DFT results

Within r²SCAN+rVV10, MgSb (space group Pbca) is found to have a hole mass (along c) of 0.42 m_e, a hole mass (along a) of 0.57 m_e and a hole mass (along b) of 0.84 m_e.
Within r²SCAN, AlNbO₄ (space group C2/m) is found to have a hole mass (along b) of 5.5 m_e and a hole mass (at 2° from a) of 6.6 m_e.
Within r²SCAN, EuNaO₈W₂ (space group I4̄) is found to have a hole mass (in the ab plane) of 3.2 m_e and a hole mass (along c) of 12 m_e.
Within r²SCAN, NNbO (space group C2/m) is found to have a hole mass (along b) of 1.5 m_e, a hole mass (at 9° from c) of 3.5 m_e and a hole mass (at 9° from the normal to the bc plane) of 9.6 m_e.
Within r²SCAN+rVV10, C18H26Cl2N2 (space group P-1) is found to have a hole mass (along [1−10]) of 1.6 m_e.
CuO₉P₃ (space group P2₁2₁2₁) was studied in r²SCAN, where its hole mass (along a) equals 7.4 m_e, its hole mass (along c) equals 20 m_e and its hole mass (along b) equals 25 m_e.
CeHfO₆Sr₂ (space group P2₁/c) was studied in r²SCAN, where its hole mass (at 5° from the normal to the ab plane) equals 3.4 m_e, its hole mass (at 5° from a) equals 4.9 m_e and its hole mass (along b) equals 5.2 m_e.
DyH₂O₄Tm (space group Pm) was studied in r²SCAN, where its hole mass (along a) equals 0.88 m_e, its hole mass (along b) equals 1.4 m_e and its hole mass (normal to the ab plane) equals 16 m_e.
Li₂Sb₂Th (space group P3̄m1) was studied in r²SCAN+rVV10, where its hole mass (in the ab plane) equals 0.43 m_e and its hole mass (along c) equals 0.85 m_e.
Within r²SCAN, GeO₃Zn (space group Pmma) is found to have a hole mass (along b) of 0.67 m_e, a hole mass (along a) of 3.6 m_e and a hole mass (along c) of 10 m_e.
La2ZnTiO6 (space group P21/c) was studied in r²SCAN, where its hole mass (along b) equals 1.1 m_e, its hole mass (at 6° from a) equals 1.4 m_e and its hole mass (at 6° from the normal to the ab plane) equals 2.2 m_e.
Within r²SCAN, AsFNi (space group P2₁) is found to have a hole mass (at 4° from the normal to the bc plane) of 0.60 m_e, a hole mass (along b) of 0.91 m_e and a hole mass (at 4° from c) of 2.7 m_e.
Within r²SCAN+rVV10, PdGeS3 (space group Cmc21) is found to have a hole mass (along b) of 0.79 m_e, a hole mass (along c) of 1.6 m_e and a hole mass (along a) of 2.4 m_e.
Within r²SCAN+rVV10, Ba₂H₂Se (space group P3̄m1) is found to have a hole mass (in the ab plane) of 0.64 m_e and a hole mass (along c) of 1.3 m_e.
B₂BaHfO₆ (space group R3̄c) was studied in r²SCAN, where its hole mass (in the ab plane) equals 2.8 m_e and its hole mass (along c) equals 6.2 m_e.
Mg₂N₄ScTa (space group P2/m) was studied in r²SCAN, where its hole mass (along b) equals 0.36 m_e, its hole mass (at 4° from c) equals 0.59 m_e and its hole mass (at 4° from the normal to the bc plane) equals 2.4 m_e.
Mn(C₃H₆O)₂(SCN)₂ (space group P1̄) was studied in r²SCAN+rVV10, where its hole mass (along a) equals 1.5 m_e.
Within r²SCAN+rVV10, CeNpSe₄Tl₂ (space group P2/m) is found to have a hole mass (along b) of 25 m_e.
Within r²SCAN, CCa₁₀O₂₇P₆ (space group P1) is found to have a hole mass (at 3° from [01−1]) of 50 m_e.
FeNbO₆Sr₂ (space group I4/m) was studied in r²SCAN+U, where its hole mass (in the ab plane) equals 2.2 m_e and its hole mass (along c) equals 4.4 m_e.
Within r²SCAN, KLi₃O₂ (space group P2₁/c) is found to have a hole mass (along b) of 3.2 m_e, a hole mass (at 4° from c) of 4.6 m_e and a hole mass (at 4° from the normal to the bc plane) of 25 m_e.
Within r²SCAN+U, O₆VY₃ (space group R3̄) is found to have a hole mass (in the ab plane) of 12 m_e and a hole mass (along c) of 18 m_e.